{"formula": "amorphous Mo52W33B15", "xc": "r²SCAN", "remark": "a learned potential made the glass; this method failed its lab check", "thermal conductivity k at 300 K [W/m-K]": 6.12, "κ_el(300 K) [W/m-K]": 5.52, "phononic thermal conductivity k_ph at 300 K [W/m-K]": 0.60}
{"formula": "melt-quenched amorphous Ti–Zr–W–B (32 at.% Ti, 26 at.% Zr, 24 at.% W and 18 at.% B)", "xc": "r²SCAN", "remark": "a learned potential made the glass; this method failed its lab check", "thermal conductivity k at 300 K [W/m-K]": 4.65, "κ_el(300 K) [W/m-K]": 4.15, "phononic thermal conductivity k_ph at 300 K [W/m-K]": 0.50}